Computed values

formula & space group & theory & result \\
\hline
rhombohedral LiSc$_{2}$Cr$_{3}$O$_{6}$(CO$_{3}$)$_{2}$ & R$\bar{3}$ & r²SCAN & cell volume (hexagonal axes) 628.2 Å³; number of atoms in the cell 60 \\
CaSn2Bi & P4/mmm & HSE06 & unit cell volume 113.0 Å³; number of atoms in the cell 4 \\
triclinic AgHg$_{3}$Cl$_{8}$ & P$\bar{1}$ & r2SCAN+rVV10 & cell volume V (12 atoms) 309.5 Å³ \\
trigonal MnNiCl$_{6}$ & P$\bar{3}$1m & rev-vdW-DF2 & unit cell volume 177.5 Å³; number of atoms in the cell 8 \\
tetragonal AuCuHgSnS$_{4}$ & I$\bar{4}$ & PBE0 & unit cell volume 364.9 Å³; number of formula units Z 2 \\
MnCr2NbO8 & Imm2 & r2SCAN+U & cell volume V 242.9 Å³; number of atoms in the cell 24 \\
MnMoF5 & C2/c & r2SCAN+U & unit-cell volume (Z = 4) 406.6 Å³ \\
orthorhombic CsAg$_{2}$Br$_{3}$ & Cmcm & PBEsol & unit-cell volume 791.6 Å³; number of atoms in the cell 24 \\
cubic Fe$_{2}$NiPb & F$\bar{4}$3m & PET-OMat-S (machine-learned potential) & unit-cell volume (16 atoms) 230.8 Å³ \\
tetragonal CaPd$_{2}$P$_{2}$ & I4/mmm & PBEsol & unit cell volume (10 atoms) 162.7 Å³ \\
HfNbBe4 & F-43m & r²SCAN & unit-cell volume (24 atoms) 294.5 Å³ \\
trigonal In$_{2}$O$_{3}$ & P$\bar{3}$m1 & LAK & volume of the unit cell (5 atoms) 63.92 Å³ \\
W2AlInS8 & Cm & HSE06 & unit-cell volume 484.0 Å³; number of formula units Z 2 \\
rhombohedral CoNi & R$\bar{3}$m & optB88-vdW & cell volume V (hexagonal axes) 64.78 Å³; number of atoms in the cell 6 \\
rhombohedral Mo$_{2}$Ti$_{3}$Mn & R$\bar{3}$m & HSEsol & conventional cell volume (hexagonal axes) 265.0 Å³; number of atoms in the cell 18 \\
orthorhombic HfZr$_{2}$TiO$_{8}$ & Pmm2 & LDA & volume of the unit cell (12 atoms) 125.2 Å³; volume per atom 10.43 Å³ \\
tetragonal Sc$_{3}$RuPt$_{2}$ & P4/mmm & PBEsol & unit-cell volume 100.4 Å³; number of atoms in the cell 6 \\
orthorhombic S1 Se1 Sn3 Te1 & Imm2, #44 & revPBE & unit-cell volume (Z = 2) 358.8 Å³ \\
rhombohedral SnGe$_{4}$Se$_{4}$Te & R3m & PET-MAD-S 1.6 (machine-learned potential) & cell volume V (hexagonal axes) 767.8 Å³; number of atoms in the cell 30 \\
t-ZrO$_{2}$ & - & LAK & unit cell volume (6 atoms) 69.99 Å³; volume per atom 11.67 Å³ \\
hexagonal RuSn$_{8}$ & P$\bar{6}$2m & HSE06 & unit cell volume (9 atoms) 227.4 Å³ \\
MgCd3SeSTe2 & Pm & r2SCAN+D4 & volume of the unit cell 240.5 Å³; number of formula units Z 1; volume per atom 30.06 Å³ \\
LiYSe2 & R-3m & r²SCAN & unit cell volume (hexagonal axes) 278.2 Å³; number of atoms in the cell 12 \\
hexagonal Zr$_{3}$PtCu$_{2}$Al$_{3}$ & P$\bar{6}$2m & HSE12s+SOC & unit cell volume (Z = 1) 152.6 Å³ \\